Ni2IrSe4 (space group Imma, orthorhombic) by r2SCAN meta-GGA => energy width of the spin-wave spectrum 353 meV
CuNbO3 (space group C2/m), -1% biaxial strain in the (001) plane by r2SCAN meta-GGA (remark: without LO-TO splitting) => highest Γ-point phonon frequency 885 cm⁻¹
KTlCaCl6 (space group P-31c, trigonal) by r²SCAN+rVV10 => EFG V_zz (Ca) 0.54 ×10²¹ V/m², EFG asymmetry parameter η at the Ca site 0.00, absolute value of eQV_zz/h at the calcium nucleus 0.535 MHz, frequency of the uppermost Ca NQR line 0.115 MHz, EFG V_zz (Cl) 12.3 ×10²¹ V/m², EFG asymmetry parameter η at the Cl site 0.38
LaFeNi2 (space group P63/mmc, hexagonal) by r2SCAN meta-GGA => density of states at the Fermi energy 0.73 per eV per atom
chalcopyrite ZnSiAs2, Si vacancy (VSi), at the chemical potential limit most favorable to the defect by r²SCAN with HSE06 band edges (remark: further charges may be stable) => defect formation energy at mid-gap 2.17 eV
Sr2MgSb2 (space group Cmc21), interstitial H by HSE06 hybrid DFT => charge-state transition level (-1/+1) referenced to the VBM 0.64 eV, charge-state transition level (-1/+1) under the CBM 0.72 eV
K3ErCl6 (space group P21/c) by r²SCAN+rVV10 => shear elastic modulus 9.0 GPa, Young's modulus (Y) 23.5 GPa, Poisson's ratio ν 0.31, crystallographic density D_x 2.89 g cm⁻³, bulk modulus 20.0 GPa, universal elastic anisotropy index 0.15
Y4Se7 (space group P-42m, tetragonal) by r2SCAN meta-GGA => width of the hyperbolic region 1.30 eV, mean imaginary part of the interband dielectric function from 800 to 2500 nm 0.58
Sc2Zn5Ga (space group Cmcm, orthorhombic) by r2SCAN meta-GGA => shortest Zn–Ga bond length 2.41 Å, smallest zinc–zinc separation d_min 2.45 Å, shortest Sc–Zn bond length 2.90 Å
Pd8PtZn2 (space group C2/m, monoclinic) by r2SCAN meta-GGA => worst-axis ρ_0λ 15.5 ×10⁻¹⁶ Ω m²
amorphous In89Sn6Ga5 oxide by r2SCAN meta-GGA (remark: a learned potential made the glass) => dielectric constant κ (static) 16.706
half-Heusler TaRhSn by r2SCAN meta-GGA => max. phonon frequency 260 cm⁻¹, maximum ω_LO(Γ) 260 cm⁻¹, average phonon frequency 162 cm⁻¹, Debye temperature from the first moment of the phonon density of states 311 K, maximum phonon gap width Δω_max 0 cm⁻¹, zero-point energy 30.1 meV per atom
Li26AgBi9 (space group P63/mcm) by r²SCAN+rVV10 => atomic volume 20.9 Å^3/atom
FeMoO4 (space group P2/c, monoclinic) by r²SCAN+U => crystallographic density D_x 5.36 g cm⁻³, energy relative to the most stable decomposition products 10 meV per atom [lab value: FeMoO4 (β (MnMoO4 type, monoclinic), C2/m): density 4.368 g/cm³ (X-ray density)]
Sc2Mg2PtCuZn2 (space group P-4m2, tetragonal) by r2SCAN meta-GGA => L* 73, redness (a*) 8, b* value 10, colour coordinate C* (CIELAB) 13
In4GaP3Sb2 (space group R3m, rhombohedral), +1.6% biaxial strain parallel to (11-20) by PET-OMAD-S (machine-learned potential) => atomic volume 28.2 Å^3/atom
Nb2FeIr3 (space group Cmmm, orthorhombic) by TM => density of electronic states g(E) within roughly 0.2 eV on either side of the Fermi level 0.546 states/eV per atom, spin polarization ratio near the Fermi energy -20.52 %, max. atomic spin moment m_s 1.717 μ_B
CrPt3 (space group P63/mmc, hexagonal), ++−− spin pattern by DFT-LDA => max. atomic spin moment m_s 2.190 μ_B, relative energy (ferromagnetic start = 0) 23.78 meV per Cr atom [lab value: CrPt3 (Pm-3m): ordered moment 2.22 μB (for Cr, 300 K, ordered alloy)]
Ti6CP2 (space group P-62m, hexagonal) by r2SCAN meta-GGA => avg. Bader vol. (Ti) 11.1 Å3, avg. Bader vol. (C) 13.8 Å3, avg. Bader vol. (P) 20.8 Å3
film of InPS4(100) on AlInN2(100) [wurtzite (11-20)] by r²SCAN+rVV10 => work of separation (WoS) 0.77 J/m2, shortest distance across the interface 1.64 Å, interface dipole potential step ΔV 1.00 eV
Ca2Ru3O8 (space group C2/m, monoclinic), (100) slab by r2SCAN meta-GGA => surface energy σ 1.07 J/m2
LaCF (space group C2/m, monoclinic) by r2SCAN meta-GGA => bare conduction-electron plasma energy E_p 3.79 eV, lowest unscreened intraband plasma energy over electric-field directions 0.79 eV, lowest plasmon excitation energy 2.54 eV, energy width of the transparent range above the plasmon 0.00 eV, percentage of solar radiation absorbed by an opaque slab 57 %, T_lum (film thickness 10 nm) 77 %
GaAl3O6 (space group R-3), Al on Ga's site, in the growth that favours it most by r²SCAN with HSE06 band edges (remark: Its formation energy is below zero at every Fermi level, so either the crystal takes up this defect in bulk, or a competing phase that would limit it isn't listed) => formation energy in the 0 charge state with the Fermi level at the valence band maximum -0.18 eV, formation energy in the -2 charge state with the Fermi level at the valence band maximum 14.03 eV
C5H7BClNO2 (space group Pc, monoclinic) by r²SCAN+rVV10 => elastic constant C46 7.6 GPa